Simulation summary

formula & space group & system & measured & functional & remark & result \\
\hline
YAl7N8 & Cm & electrons & - & HSE06 + spin-orbit coupling & - & Seebeck coefficient at 300 K (doping 1e+18 per cm³) -336 μV/K; Seebeck coefficient at 300 K (doping 1e+19 per cm³) -154 μV/K; Seebeck coefficient at 300 K (doping 1e+20 per cm³) -43 μV/K \\
HgCu$_{2}$SiTe$_{3}$S & No. 8 & - & - & r²SCAN + spin-orbit coupling & The undoped crystal's own electrons and holes change the coefficient by 10 μV/K or more up to 10¹⁸ per cm³ at 300 K, up to 10¹⁹ at 600 K and up to 10²⁰ at 900 K, and the second set's often at heavier doping and lower temperature too. Those values, of which some even have their sign reversed, hang on the gap, and on giving electrons and holes the same relaxation time. r2SCAN usually makes a gap too narrow. HSE06 gives these bands a gap of 0.70 eV & undoped Seebeck coefficient (best conducting, 300 K) 96 μV/K; undoped Seebeck coefficient (best conducting, 600 K) 9 μV/K; undoped Seebeck coefficient (best conducting, 900 K) -37 μV/K; undoped Seebeck coefficient (second, 300 K) -243 μV/K; undoped Seebeck coefficient (second, 600 K) -159 μV/K; undoped Seebeck coefficient (second, 900 K) -125 μV/K \\
Sn$_{6}$Mn$_{4}$Ca & No. 121 & - & - & r2SCAN & - & electrons per atom (filled shells, Mn 3d) 5.8; band centre from the Fermi level (filled shells, Mn 3d) -2.79 eV; electrons per atom (filled shells, Sn 5s) 1.6; band centre from the Fermi level (filled shells, Sn 5s) -7.51 eV; electrons per atom (filled shells, Sn 5p) 2.9; band centre from the Fermi level (filled shells, Sn 5p) -3.13 eV \\
HoNi10Si2 & P4/nmm & - & - & r2SCAN & metallic, and in good metals electrons carry most of the heat & bulk over shear modulus 2.27; longitudinal sound speed 5.82 km/s; transverse sound speed 3.07 km/s; mean sound speed 3.43 km/s; Debye temperature 450 K; minimum lattice thermal conductivity 1.3 W/(m K) \\
Cr6ZnSi & P4/mmm & - & - & r2SCAN & doubtful & lowest optical phonon at the zone centre (negative if imaginary) 135.2 cm⁻¹ \\
TiMnAgS$_{4}$ & No. 74 & - & - & HSE06 & doubtful: it includes the strain energy of another functional's geometry & formation energy -0.94 eV per atom \\
ThH2Po & Pmmn & - & - & r2SCAN & - & field gradient Vzz (Th) 26.6 ×10²¹ V/m²; field gradient's asymmetry (Th) 0.17; quadrupole coupling size (Th) 2002 MHz; highest NQR line (Th) 597 MHz; field gradient Vzz (H) -0.49 ×10²¹ V/m²; field gradient's asymmetry (H) 0.01 \\
TaCu & P4/mmm & - & - & r2SCAN & - & density of states within about 0.2 eV of the Fermi level 0.820 states/eV per atom; mean Fermi velocity 5.205 10⁵ m/s; Drude plasma energy (mean over directions) 6.946 eV; Drude plasma energy (in the basal plane) 7.796 eV; Drude plasma energy (along c) 4.817 eV; resistivity times mean free path, ρλ (mean over directions) 6.551 10⁻¹⁶ Ω m² \\
Sr2NiMoO6 & P21/c & - & Sr2NiMoO6 (I4/m): Néel temperature = 71 K & r²SCAN+U & - & Neel temperature 33 K; mean field temperature 60 K; Curie Weiss temperature -73 K; magnon bandwidth 17 meV; fastest magnon speed 12 km/s \\
Zr$_{2}$MgF$_{10}$ & No. 15 & - & - & r2SCAN & - & hole mass (at 9° from c) 18 m_e; hole mass (along b) 29 m_e \\
Ba3Ir2O9 & P63/mmc & (21-30) surface & - & r2SCAN & - & surface energy 0.52 J/m² \\
AgMg$_{2}$Nd & No. 225 & - & - & r2SCAN & - & interband ε2 (0.5 eV) 54; interband ε2 (0.75 eV) 35; interband ε2 (1 eV) 26; interband ε2 (1.25 eV) 22; interband ε2 (1.5 eV) 20; interband ε2 (2 eV) 14 \\